Computed values

[MACE-MPA-0 (machine-learned potential)] Ba3ScO [Pm-3m]: unit cell volume (5 atoms) = 176.8 Å³
[GGA-PBEsol] rhombohedral In3Ga2P2Sb3 [R3m]: unit cell volume (hexagonal axes) = 855.1 Å³, number of formula units Z = 3
[HSE] Cd3SnSe4 [I-42m]: unit cell volume = 499.4 Å³, number of formula units Z = 2
[SevenNet-l3i5 (machine-learned potential)] rhombohedral PtCu2Al2 [R3m]: unit cell volume (hexagonal axes) = 211.2 Å³, number of formula units Z = 3
[vdW-DF2] monoclinic PtSbS3 [C2/m]: unit cell volume (20 atoms) = 482.1 Å³, volume per atom = 24.11 Å³
[r2SCAN+rVV10] AgInTeSe [Cc]: unit cell volume = 486.4 Å³, number of formula units Z = 4
[GGA-PBEsol] tetragonal BaAuSb [I41md]: unit cell volume = 361.4 Å³, number of atoms in the cell = 12, volume per atom = 30.12 Å³
[r²SCAN] monoclinic MnNi5 [C2/m]: unit cell volume = 132.1 Å³, number of formula units Z = 2
[r2SCAN+U] rhombohedral KBe2MoF8 [R-3]: unit cell volume (hexagonal axes, 36 atoms) = 466.2 Å³
[HSE] tetragonal ordered AuIn0.5Al1.5 [P-4m2]: unit cell volume = 116.8 Å³, number of atoms in the cell = 6
[GGA-PBEsol] rhombohedral YPdZn4 [R3m]: unit cell volume (hexagonal axes, Z = 3) = 292.1 Å³, volume per atom = 16.23 Å³
[PET-OMAD-S (machine-learned potential)] monoclinic Ag4ZnCdGe2Se6Te2 [Pm]: unit cell volume = 421.2 Å³, number of atoms in the cell = 16